Task: estimate the HSE06 result for the (001) surface plane of Cs₂Po₅ [C2/m] (10.6 Å thick).
Answer: surface electron affinity 2.79 eV

Task: estimate the r²SCAN result for the (11-20) surface of ZnInGaO4 [R3m] (ending in ZnInGaO4 over ZnInGaO4, from the bulk band edges).
Answer: surface electron affinity 4.33 eV

Task: estimate the HSE06 result for the (103) surface plane of C₉H₇BrCuN₃O₂ [P-1] (terminated by 2 H over CuH, from the bulk band edges).
Answer: surface electron affinity 2.98 eV

Q: What does GGA-PBEsol give for a sheet of Sn3S4Se2 (+1.5% biaxial strain in its plane)?
A: The electron affinity is 5.29 eV.

Task: estimate the r²SCAN result for the (102) surface of Ru2Ge3 [P-4c2] (ending in half a plane of Ge over Ge and Ge, from the bulk band edges).
Answer: surface electron affinity 3.92 eV

Q: What does r²SCAN give for the (001) surface plane of Sr₃CuRhO₆ (strontium copper rhodium oxide) [C2/c] (terminated by Sr over O, from the bulk band edges)?
A: The surface electron affinity is 2.74 eV.

Task: estimate the r²SCAN result for the (11-1) surface plane of Al₂Ge₂O₇ [C2/c] (terminated by 2 O over AlO, from the bulk band edges).
Answer: surface electron affinity 3.71 eV

Q: What does HSE06 give for the (001) surface of MnTiVSe2S2 [Cm] (ending in Se over V, from the bulk band edges)?
A: The surface electron affinity is 5.21 eV.

Q: What does HSE06 give for the (001) surface plane of RbCON₄H [P-1] (terminated by O over C, from the bulk band edges)?
A: The surface electron affinity is 0.91 eV.

Task: estimate the r²SCAN result for the (01-12) surface plane of InGaO₃ (indium gallium oxide) [R-3] (terminated by O over O and In, from the bulk band edges).
Answer: surface electron affinity 4.35 eV

Q: What does r²SCAN give for the (100) surface plane of Ba₃In₂O₅F₂ [I4/mmm] (terminated by Ba₃In₂O₅F₂ over Ba₃In₂O₅F₂, from the bulk band edges)?
A: The surface electron affinity is 1.47 eV.

Task: estimate the LDA result for the (110) surface of Ga2NP [Pmc21] (9.1 Å film).
Answer: surface electron affinity 4.25 eV

Task: estimate the HSE06 result for the (110) surface of MgZn3F8 [Cm] (ending in F over F and Zn, from the bulk band edges).
Answer: surface electron affinity 3.14 eV

Task: estimate the r²SCAN result for the (010) surface plane of Mg₂CdS₃ (magnesium cadmium sulfide) [Fdd2] (terminated by MgCdS₂ over S, from the bulk band edges).
Answer: surface electron affinity 3.63 eV

Task: estimate the r²SCAN result for the (001) surface plane of Ag₃SbS₄ [I-42m] (terminated by half a plane of Ag over 2 S, from the bulk band edges).
Answer: surface electron affinity 4.96 eV

Q: What does r2SCAN+U give for the (100) surface plane of Ti₂VO₆ (titanium vanadium oxide) [P4₂/mnm] (terminated by 3 O over Ti₂V, from the bulk band edges)?
A: The surface electron affinity is 5.59 eV.